Calculated properties

| Compound | Space group | Functional | Remark | Result |
|---|---|---|---|---|
| hexagonal S2Zr | P63mc, No. 186 | HSE06+SOC | - | intrinsic Seebeck coefficient along the a axis at 900 K -602 uV/K; thermoelectric power of the undoped crystal parallel to the c axis at 900 K 1053 uV/K |
| monoclinic Nb2PdS6 | C2/m, No. 12 | r2SCAN+SOC | The undoped crystal's own electrons and holes change the coefficient by 10 μV/K or more up to 10²⁰ per cm³ at 300 K, up to 10²⁰ at 600 K and up to 10²¹ at 900 K, and the second set's often at heavier doping and lower temperature too. Those values, of which some even have their sign reversed, hang on the overlap, and on giving electrons and holes the same relaxation time. r2SCAN can close a real gap. HSE06 gives these bands a gap of 0.01 eV | Seebeck coefficient S of the undoped material in its most conductive direction at 300 K -21 uV/K; Seebeck coefficient S of the undoped material in its most conductive direction at 600 K -22 uV/K; Seebeck coefficient S of the undoped material in its most conductive direction at 900 K -20 uV/K; Seebeck coeff. (intrinsic, 2nd most conductive direction, 300 K) -3 uV/K; Seebeck coeff. (intrinsic, 2nd most conductive direction, 600 K) -6 uV/K; Seebeck coeff. (intrinsic, 2nd most conductive direction, 900 K) -13 uV/K |
| hexagonal As2Er2Ni | P63/mmc, No. 194 | HSE | - | undoped Seebeck coefficient at 300 K -10 uV/K; undoped Seebeck coefficient at 600 K -20 uV/K; undoped Seebeck coefficient at 900 K -26 uV/K |
| monoclinic Au2S2Sb | C2/m, No. 12 | r2SCAN+SOC | The undoped crystal's own electrons and holes change the coefficient by 10 μV/K or more up to 10¹⁸ per cm³ at 600 K and up to 10¹⁹ at 900 K, and the second set's often at heavier doping and lower temperature too. Those values, of which some even have their sign reversed, hang on the gap, and on giving electrons and holes the same relaxation time. r2SCAN usually makes a gap too narrow. HSE06 gives these bands a gap of 1.18 eV | undoped Seebeck coefficient at 600 K -440 uV/K; undoped Seebeck coefficient at 900 K -326 uV/K |
| SrBi2O6 | P63/mcm | r2SCAN+SOC | - | undoped Seebeck coefficient at 900 K -719 uV/K |
| defect chalcopyrite ZnGa2Te4 | I-4 | r2SCAN+SOC | - | undoped Seebeck coefficient at 600 K -140 uV/K; undoped Seebeck coefficient at 900 K -121 uV/K |
| Ga2AlSb3 | I-4m2 | HSE06+SOC | - | intrinsic Seebeck coefficient along the a axis at 600 K -420 uV/K; intrinsic Seebeck coefficient along the a axis at 900 K -299 uV/K; thermoelectric power of the undoped crystal parallel to the c axis at 600 K -274 uV/K; thermoelectric power of the undoped crystal parallel to the c axis at 900 K -182 uV/K |
| tetragonal AsInPd5 | P4/mmm, No. 123 | r2SCAN+SOC | The undoped crystal's own electrons and holes change the coefficient by 10 μV/K or more up to 10²⁰ per cm³ at 300 K, up to 10²¹ at 600 K and up to 10²¹ at 900 K, and the second set's often at heavier doping and lower temperature too. Those values, of which some even have their sign reversed, hang on the overlap, and on giving electrons and holes the same relaxation time. r2SCAN can close a real gap | undoped Seebeck coefficient at 300 K -2 uV/K; undoped Seebeck coefficient at 600 K -1 uV/K; undoped Seebeck coefficient at 900 K 0 uV/K |